Within DFT-r2SCAN, orthorhombic Ba$_2$RaO$_2$Te (#71) is found to have a net magnetic moment of 0.00 μB per formula unit. Within r2SCAN+rVV10, tetragonal InRbTe$_2$ (#140) is found to have a magnetic moment of 0.00 μB/formula unit.